Q: What does r2SCAN+rVV10 shifted to the HSE06 gap give for KPH$_{2}$Cl$_{8}$ [P$\bar{1}$]?
A: The direct absorption onset at α = 1 μm⁻¹ is 3.55 eV, the calculated energy difference ΔE (absorption onset minus band gap) is 0.20 eV, the direct absorption onset at α = 10 μm⁻¹ is 4.17 eV, the direct contribution to the absorption coefficient at 589 nm is 0.00 per μm and the ideal solar cell efficiency η (thickness L = 0.5 μm, direct absorption) is 1.1 %.

Q: What does DFT-r2SCAN give for Sc$_{2}$Au$_{3}$In [P$\bar{3}$m1]?
A: The elastic modulus c$_{11}$ is 170 GPa, the elastic modulus c$_{12}$ is 94.0 GPa, the elastic modulus c$_{13}$ is 71.3 GPa, the elastic modulus c$_{33}$ is 158 GPa, the elastic modulus c$_{44}$ is 22.8 GPa and the elastic modulus c$_{14}$ is 15.1 GPa.

Q: What does DFT-r2SCAN give for BaAu$_{4}$Sn$_{6}$ [P$\bar{6}$m2]?
A: The Re(ε) at 633 nm is -15 and the ε″(633 nm) is 27.

Task: estimate the HSE06+SOC result for electrons in YScGe2O7 [C2].
Answer: S (300 K, doping 1e+18 cm⁻³) -398 uV/K, S (300 K, doping 1e+19 cm⁻³) -208 uV/K and S (300 K, doping 1e+20 cm⁻³) -65 uV/K

Q: What does r2SCAN+rVV10 give for a (210)-oriented surface of B1 PbS (terminated by a half layer of PbS, with PbS beneath)?
A: The azimuthally averaged tensile surface stress is 0.2 N/m.

Task: estimate the r2SCAN+U result for InCo₂NaF₈ [Cmmm].
Answer: valence-band separation E$_{v1}$ − E$_{v2}$ within the VBM spin channel 0.06 eV

Task: estimate the DFT-r2SCAN result for CaIr2B2 [Fddd].
Answer: bare intraband plasma frequency ħω_p 2.50 eV, lowest bare plasma energy over all polarisations 2.04 eV, ħω of the lowest plasmon 15.16 eV, solar absorptance of an opaque sample 54 %, visible light transmittance of a 10 nm film 32 % and hyperbolic bandwidth 0.00 eV

Q: What does PET-OMat-S+D3(BJ) (machine-learned potential) give for Te$_{2}$Se [R3m] (biaxial ε$_{∥}$ = +2.4%, (0001) plane)?
A: The elastic strain energy is 7.977 meV per atom and the average in-plane stress (tensile positive) is 1.650 GPa.

Task: estimate the r2SCAN+rVV10 result for Nb$_{3}$S$_{4}$ [C2/m].
Answer: mass density 5.43 g/cm³, energy relative to competing phases 39 meV per atom, atomisation energy per atom 5.93 eV per atom and density of states at the Fermi level 0.20 per eV per atom

Q: What does r2SCAN+U give for Ni$_{4}$B$_{2}$S$_{6}$O$_{25}$ [P$\bar{3}$]?
A: The elastic modulus c$_{11}$ is 132 GPa, the elastic modulus c$_{12}$ is 16.4 GPa, the elastic modulus c$_{13}$ is 48.1 GPa, the elastic modulus c$_{33}$ is 139 GPa, the elastic modulus c$_{44}$ is 47.9 GPa and the elastic modulus c$_{14}$ is 1.7 GPa.

Task: estimate the DFT-r2SCAN result for BaCu$_{2}$Si$_{2}$ [I4/mmm].
Answer: interband contribution to ε$_{2}$ at 3 eV 11 and interband contribution to ε$_{2}$ at 5 eV 7.1

Task: estimate the DFT-r2SCAN result for Au$_{3}$In$_{2}$Ga [Cmcm].
Answer: elastic modulus c$_{44}$ 45.6 GPa, elastic modulus c$_{55}$ 38.4 GPa and elastic modulus c$_{66}$ 4.3 GPa